Simulation summary

According to DFT-r2SCAN, Ca3In3Zn (space group C2/m, No. 12) has a volume of the conventional unit cell (Z = 4) of 783.4 Å³.
At the DFT-PBEsol level, Ca4Zn3 (space group Fmmm) shows a unit cell volume (Z = 4) of 743.3 Å³ and a volume per atom of 26.55 Å³.